Mn2Sr2O5 (Pbam) (start: r²SCAN) was studied in G₀W₀@r2SCAN, where its fundamental gap from single-shot GW on top of r²SCAN equals 2.71 eV, its minimum spin-conserving direct band gap (r2SCAN+G0W0) equals 2.74 eV, its energy separation between spin-up and spin-down conduction band edges from one-shot GW on r2SCAN equals 0.00 eV and its quasiparticle spin splitting of the VB edge in r²SCAN-based G_0W_0 equals 0.00 eV.

V3CaO8 (C2/m) (start: r²SCAN) was studied in G₀W₀@r2SCAN, where its fundamental gap from single-shot GW on top of r²SCAN equals 1.53 eV, its minimum spin-conserving direct band gap (r2SCAN+G0W0) equals 1.63 eV, its energy separation between spin-up and spin-down conduction band edges from one-shot GW on r2SCAN equals 0.46 eV and its quasiparticle spin splitting of the VB edge in r²SCAN-based G_0W_0 equals 1.87 eV.